Calculated properties

[derived from AMSET without the carriers' screening of phonons (r2SCAN's bands fitted to HSE06's, with spin-orbit coupling), and from the phonons' Boltzmann equation (r2SCAN)] o-Zr₃N₄: peak figure of merit with holes at 600 K for the lattice scaled from 300 K = 0.073
[derived from AMSET without the carriers' screening of phonons (r2SCAN's bands fitted to HSE06's, with spin-orbit coupling), and from the phonons' Boltzmann equation (r2SCAN+rVV10)] Bi₃Se₄Br in C2/m: peak figure of merit with holes at 600 K for the lattice scaled from 300 K = 0.345